First-principles data

Q: What does HSE06 give for a random alloy of MgGexSi1−xAs2 (x = 0.375) in #122?
A: The computed fundamental gap including spin–orbit effects is 1.80 eV.

Task: estimate the HSE06 result for CaAu4As2 in R-3m.
Answer: computed fundamental gap including spin–orbit effects 0.00 eV